First-principles data

* Ru3GaAl2 (Cmmm): r2SCAN second-order elastic constant C11 388 GPa, second-order elastic constant C12 119 GPa, second-order elastic constant C13 165 GPa, second-order elastic constant C22 389 GPa, second-order elastic constant C23 165 GPa, second-order elastic constant C33 343 GPa
* lanthanum hafnate (La₂Hf₂O₇) (P2₁): r2SCAN second-order elastic constant C46 2.9 GPa
* Ta8Nb3 (C2/m): r2SCAN second-order elastic constant C11 276 GPa, second-order elastic constant C12 156 GPa, second-order elastic constant C13 154 GPa, second-order elastic constant C22 272 GPa, second-order elastic constant C23 159 GPa, second-order elastic constant C33 272 GPa
* Sb1 Tm3 (P4₂/n): r2SCAN+rVV10 second-order elastic constant C11 108 GPa, second-order elastic constant C12 52.7 GPa, second-order elastic constant C13 37.1 GPa, second-order elastic constant C33 123 GPa, second-order elastic constant C44 32.0 GPa, second-order elastic constant C66 45.9 GPa